Calculated properties

crystal & symmetry & case & theory & remark & result \\
\hline
GaAlS$_3$ & Cmc2$_1$, orthorhombic & - & HSE06 hybrid DFT & - & calculated band gap 3.5 eV \\
SiC & P3m1, trigonal & electrons as charge carriers & HSE06 + SOC & - & Seebeck coefficient at 600 K (doping 1e+19 per cm³) -370 μV/K; Seebeck coefficient at 600 K (doping 1e+21 per cm³) -46 μV/K \\
ScMg2Zr2 & I4/mmm & - & r2SCAN meta-GGA & - & states at the Fermi level per eV per atom of its element (Sc 3d) 0.75; states at the Fermi level per eV per atom of its element (Zr 4d) 1.48 \\
La$_2$AgP$_2$O & C2/m, monoclinic & O-site Cl ($\mathrm{Cl_{O}}$), under the most favorable growth conditions for the defect & r2SCAN with HSE06 band edges & further charges may be stable & formation energy with Fermi level in mid gap 1.88 eV \\